DFT results

With r2SCAN meta-GGA, we obtain for YRh4P2 (P42/mnm) an interband ε_2 at 0.5 eV of 55, an interband ε_2 at 0.75 eV of 38, an interband ε_2 at 1 eV of 34, an interband ε_2 at 1.25 eV of 34, an interband ε_2 at 1.5 eV of 35 and an interband ε_2 at 2 eV of 27.
Calculations on orthorhombic ytterbium nickel germanide YbNiGe2 (Immm) with r2SCAN meta-GGA yield an interband ε_2 at 3 eV of 12 and an interband ε_2 at 5 eV of 10.
Calculations on orthorhombic intermetallic CoGa2 (Fddd) with r2SCAN meta-GGA yield an interband ε_2 at 3 eV of 16 and an interband ε_2 at 5 eV of 13.
Calculations on tetragonal scandium molybdenum ruthenium boride Sc2MoRu5B2 (P4/mbm) with r2SCAN meta-GGA yield an interband ε_2 at 3 eV of 26 and an interband ε_2 at 5 eV of 12.
With r2SCAN meta-GGA, we obtain for monoclinic Y4AuPSe2 (P2/m) an interband ε_2 at 0.5 eV of 47, an interband ε_2 at 0.75 eV of 35, an interband ε_2 at 1 eV of 18, an interband ε_2 at 1.25 eV of 10, an interband ε_2 at 1.5 eV of 8.0 and an interband ε_2 at 2 eV of 4.9.
Calculations on Ti3VGa2C2 (P3m1) with r2SCAN meta-GGA yield an interband ε_2 at 3 eV of 15 and an interband ε_2 at 5 eV of 14.
Calculations on tetragonal zirconium gold germanide ZrAuGe2 (P4/nmm) with r2SCAN meta-GGA yield an interband ε_2 at 3 eV of 17 and an interband ε_2 at 5 eV of 9.2.
With r2SCAN meta-GGA, we obtain for trigonal intermetallic Ti5Mn4 (P-3m1) an interband ε_2 at 0.5 eV of 84, an interband ε_2 at 0.75 eV of 57, an interband ε_2 at 1 eV of 39, an interband ε_2 at 1.25 eV of 23, an interband ε_2 at 1.5 eV of 19 and an interband ε_2 at 2 eV of 16.
Calculations on monoclinic intermetallic Ca2Ir2Sn (C2/c) with r2SCAN meta-GGA yield an interband ε_2 at 0.5 eV of 30, an interband ε_2 at 0.75 eV of 26, an interband ε_2 at 1 eV of 26, an interband ε_2 at 1.25 eV of 20, an interband ε_2 at 1.5 eV of 17 and an interband ε_2 at 2 eV of 14.
With r2SCAN meta-GGA, we obtain for tetragonal intermetallic CaMg2In5 (I4/mmm) an interband ε_2 at 0.5 eV of 129, an interband ε_2 at 0.75 eV of 75, an interband ε_2 at 1 eV of 52, an interband ε_2 at 1.25 eV of 45, an interband ε_2 at 1.5 eV of 30 and an interband ε_2 at 2 eV of 18.
With r2SCAN meta-GGA, we obtain for trigonal HfVCAs (P-3m1) an interband ε_2 at 0.5 eV of 51, an interband ε_2 at 0.75 eV of 54, an interband ε_2 at 1 eV of 41, an interband ε_2 at 1.25 eV of 32, an interband ε_2 at 1.5 eV of 28 and an interband ε_2 at 2 eV of 19.
Calculations on orthorhombic Y3MgCu2AgIn2 (Amm2) with r2SCAN meta-GGA yield an interband ε_2 at 0.5 eV of 56, an interband ε_2 at 0.75 eV of 36, an interband ε_2 at 1 eV of 30, an interband ε_2 at 1.25 eV of 24, an interband ε_2 at 1.5 eV of 20 and an interband ε_2 at 2 eV of 21.
With r2SCAN meta-GGA, we obtain for Ag8GaAl2 (C2/m) an interband ε_2 at 0.5 eV of 98, an interband ε_2 at 0.75 eV of 49, an interband ε_2 at 1 eV of 26, an interband ε_2 at 1.25 eV of 17, an interband ε_2 at 1.5 eV of 13 and an interband ε_2 at 2 eV of 11.
With r2SCAN meta-GGA, we obtain for BaZnInGa2 (Imm2) an interband ε_2 at 0.5 eV of 48, an interband ε_2 at 0.75 eV of 22, an interband ε_2 at 1 eV of 17, an interband ε_2 at 1.25 eV of 17, an interband ε_2 at 1.5 eV of 22 and an interband ε_2 at 2 eV of 22.
With r2SCAN meta-GGA, we obtain for tetragonal intermetallic TaPd5Cu2 (I4/mmm) an interband ε_2 at 3 eV of 20 and an interband ε_2 at 5 eV of 6.1.
Calculations on Ca3AgAu3 (Imm2) with r2SCAN meta-GGA yield an interband ε_2 at 0.5 eV of 38, an interband ε_2 at 0.75 eV of 26, an interband ε_2 at 1 eV of 26, an interband ε_2 at 1.25 eV of 18, an interband ε_2 at 1.5 eV of 19 and an interband ε_2 at 2 eV of 12.
Calculations on orthorhombic intermetallic MgPt2 (Pnma) with r2SCAN meta-GGA yield an interband ε_2 at 0.5 eV of 80, an interband ε_2 at 0.75 eV of 68, an interband ε_2 at 1 eV of 50, an interband ε_2 at 1.25 eV of 43, an interband ε_2 at 1.5 eV of 42 and an interband ε_2 at 2 eV of 23.
Calculations on Mn3C2 (R-3c) with r2SCAN meta-GGA yield an interband ε_2 at 3 eV of 14 and an interband ε_2 at 5 eV of 12.
Calculations on orthorhombic neodymium rhodium silicide NdRhSi2 (Cmcm) with r2SCAN meta-GGA yield an interband ε_2 at 0.5 eV of 45, an interband ε_2 at 0.75 eV of 29, an interband ε_2 at 1 eV of 24, an interband ε_2 at 1.25 eV of 17, an interband ε_2 at 1.5 eV of 12 and an interband ε_2 at 2 eV of 13.
Calculations on orthorhombic platinum bismuth telluride PtBi2Te (Pnma) with r2SCAN+rVV10 yield an interband ε_2 at 0.5 eV of 73, an interband ε_2 at 0.75 eV of 57, an interband ε_2 at 1 eV of 50, an interband ε_2 at 1.25 eV of 46, an interband ε_2 at 1.5 eV of 39 and an interband ε_2 at 2 eV of 31.
With r2SCAN meta-GGA, we obtain for SrRh3Ge2 (P6/mmm) an interband ε_2 at 3 eV of 8.2 and an interband ε_2 at 5 eV of 6.6.
With r2SCAN meta-GGA, we obtain for hexagonal intermetallic LaPt3Au2 (P6/mmm) an interband ε_2 at 0.5 eV of 36, an interband ε_2 at 0.75 eV of 33, an interband ε_2 at 1 eV of 35, an interband ε_2 at 1.25 eV of 44, an interband ε_2 at 1.5 eV of 31 and an interband ε_2 at 2 eV of 23.
Calculations on NbTe2 (R3m) with r2SCAN+rVV10 yield an interband ε_2 at 0.5 eV of 4.1, an interband ε_2 at 0.75 eV of 7.9, an interband ε_2 at 1 eV of 7.9, an interband ε_2 at 1.25 eV of 8.8, an interband ε_2 at 1.5 eV of 7.1 and an interband ε_2 at 2 eV of 7.7.
With r2SCAN meta-GGA, we obtain for hexagonal lithium neodymium germanide LiNdGe (P-62m) an interband ε_2 at 3 eV of 13 and an interband ε_2 at 5 eV of 7.1.
Calculations on Mg6PdIn5 (Cmmm) with r2SCAN meta-GGA yield an interband ε_2 at 3 eV of 7.8 and an interband ε_2 at 5 eV of 2.2.
Calculations on monoclinic intermetallic Sr2Ni2Ir (C2/c) with r2SCAN meta-GGA yield an interband ε_2 at 0.5 eV of 38, an interband ε_2 at 0.75 eV of 30, an interband ε_2 at 1 eV of 29, an interband ε_2 at 1.25 eV of 21, an interband ε_2 at 1.5 eV of 20 and an interband ε_2 at 2 eV of 14.
Calculations on orthorhombic titanium tantalum germanide Ti2TaGe6 (C222) with r2SCAN meta-GGA yield an interband ε_2 at 3 eV of 20 and an interband ε_2 at 5 eV of 17.
Calculations on Sr2Pt4SnBi3 (P-4m2) with r2SCAN+rVV10 yield an interband ε_2 at 3 eV of 8.7 and an interband ε_2 at 5 eV of 7.9.
Calculations on tetragonal intermetallic Hf5ZrRu4 (P4/mmm) with r2SCAN meta-GGA yield an interband ε_2 at 0.5 eV of 61, an interband ε_2 at 0.75 eV of 39, an interband ε_2 at 1 eV of 36, an interband ε_2 at 1.25 eV of 30, an interband ε_2 at 1.5 eV of 27 and an interband ε_2 at 2 eV of 23.
With r2SCAN meta-GGA, we obtain for MnGa (I41/amd) an interband ε_2 at 3 eV of 11 and an interband ε_2 at 5 eV of 14.
Calculations on monoclinic intermetallic Ca4Au5Zn2 (P2/m) with r2SCAN meta-GGA yield an interband ε_2 at 0.5 eV of 83, an interband ε_2 at 0.75 eV of 44, an interband ε_2 at 1 eV of 26, an interband ε_2 at 1.25 eV of 20, an interband ε_2 at 1.5 eV of 16 and an interband ε_2 at 2 eV of 11.
Calculations on Pd2InSb (P-6m2) with r2SCAN meta-GGA yield an interband ε_2 at 3 eV of 10 and an interband ε_2 at 5 eV of 6.5.